When CoAs2 (space group Pbca) is calculated with r2SCAN, the mean electron effective mass is 1.40 m_e. When YFe4Si (space group Cmmm) is calculated with r2SCAN, the log moment slope with log volume is 0.80 and the hydrostatic bulk modulus is 127 GPa. When Mg2Pd2InGa (space group Pmc21) is calculated with r2SCAN, the nearest neighbours (Pd–Ga) is 2.57 Å, the nearest neighbours (Mg–Pd) is 2.63 Å and the nearest neighbours (Pd–In) is 2.78 Å. When Ti5PdZn6 (space group Immm) is calculated with r2SCAN, the nearest neighbours (Pd–Zn) is 2.69 Å and the nearest neighbours (Ti–Zn) is 2.72 Å. When Sc3Co2Sn7 (space group Cmmm) is calculated with r2SCAN, the density is 6.91 g/cm³. We ran PBEsol on a Rh substitutional on Co (8-fold site) in Co3Ga2Ge2 (space group Immm) (dopant: Rh, 6.67%) and found that its density of states within about 0.4 eV of the Fermi level is 0.565 states/eV per atom. We ran r2SCAN on CoNi3Si8 (space group Pm-3m) (-2.25% strain along [110], no Poisson relaxation) and found that its electron-phonon coupling constant λ is 0.148 and its electrons' mean free path at 300 K is 34.41 nm. We ran r²SCAN with HSE06 band edges on Os on amorphous Al2O3 (remark: a learned potential made the glass; doubtful) and found that its hole barrier is 3.874 eV.